DFT results

Calculations on Pd2IrMg3 (Cmmm) with DFT (r2SCAN) yield a V/N of 15.3 Å3/atom.

With DFT (r2SCAN), we obtain for D022 Al3Nb (I4/mmm) (temperature: 600 K) (remark: metallic, and in good metals electrons carry most of the heat; the lattice part leaves out scattering by electrons, so may be too high) an a-axis phonon thermal conductivity κ_ph of 18 W/(m K), a lattice thermal conductivity κ_l in the b direction of 18 W/(m K) and a κ_lat (c axis) of 9.0 W/(m K).

Calculations on ordered Hg0.5Cd0.5Te (Cm) (temperature: 300 K) with r2SCAN+rVV10 yield an a-axis phonon thermal conductivity κ_ph of 0.65 W/(m K), a lattice thermal conductivity κ_l in the b direction of 0.73 W/(m K) and a κ_lat (c axis) of 0.65 W/(m K).

Calculations on NiSc5Te2 (Pbam) with DFT (r2SCAN) yield a d_NN(Sc–Ni) of 2.46 Å and a d_NN(Sc–Te) of 2.93 Å.

Calculations on Rh7Nb (Fm-3m) with DFT (r2SCAN) yield a V/N of 14.1 Å3/atom.

With PET-OMAD-S (machine-learned potential), we obtain for Zn2Mg2CaSrGe4 (C222) ([001] axis strained uniaxially by +2%) a total energy per atom referenced to zero strain of 1.537 meV/atom and a uniaxial normal stress (compression negative) of 1.137 GPa.

Calculations on pyrite-type CdS2 (Pa-3) with DFT (r2SCAN) yield an average Bader volume per Cd atom of 16.9 Å^3 and an average Bader volume per S atom of 23.5 Å^3.

With r2SCAN+U shifted to the HSE06 gap, we obtain for VSnCaF6 (P-31c) a n_∞ of 1.64, an electronic part of the relative permittivity (ε_el) of 2.68, a n at 589 nm of 1.67, a birefringence in the long-wavelength limit of 0.016, a birefringence Δn at 589 nm of 0.016 and a V-number of 24.